LDA predicts that NiInSb (F-43m) has a unit-cell volume (12 atoms) of 229.8 Å³.
r2SCAN predicts that tetragonal bismuthyl bromide (P4/nmm, tetragonal) has a unit cell volume (Z = 2) of 131.6 Å³ and a volume per atom of 21.93 Å³.
r2SCAN gives hexagonal PdLaP (P6₃/mmc, hexagonal) a unit cell volume of 126.8 Å³, a number of atoms in the cell of 6 and a volume per atom of 21.14 Å³.
HSE06 predicts that orthorhombic In₃Ir₂TiZr₂ (Amm2, orthorhombic) has a cell volume V of 306.5 Å³ and a number of formula units Z of 2.
PET-MAD-S 1.6+D3(BJ) (machine-learned potential) predicts that CuBGe4N4 (P-43m) has a unit cell volume (10 atoms) of 261.0 Å³ and a volume per atom of 26.10 Å³.
PBE predicts that MgMnSn2H6 (Amm2) has a unit-cell volume (20 atoms) of 242.7 Å³ and a volume per atom of 12.14 Å³.
r2SCAN predicts that orthorhombic AlTa₃ (Cmcm, orthorhombic) has a volume of the conventional unit cell of 277.4 Å³, a number of atoms in the cell of 16 and a volume per atom of 17.34 Å³.
PBE+D3(BJ) predicts that hexagonal indium(II) selenide (P6₃/mmc, hexagonal) has a volume of the unit cell (4 atoms) of 100.2 Å³ and a volume per atom of 25.05 Å³.
MACE-MPA-0 (machine-learned potential) gives rhombohedral PdMnS₂ (R3̄m, rhombohedral) a conventional cell volume (hexagonal axes, 12 atoms) of 201.1 Å³ and a volume per atom of 16.76 Å³.
optB86b-vdW predicts that monoclinic SbBr₃Cl₄ (C2/m, monoclinic) has a cell volume of 487.4 Å³ and a number of formula units Z of 2.
rigid-ion Morse (force field) gives orthorhombic TiSrSi₂O₇ (Cmcm, orthorhombic) a unit cell volume (Z = 4) of 542.3 Å³.
PET-OMat-S (machine-learned potential) predicts that monoclinic CdAg₂GeTe₂S₂ (C2, monoclinic) has a cell volume V of 451.6 Å³ and a number of formula units Z of 2.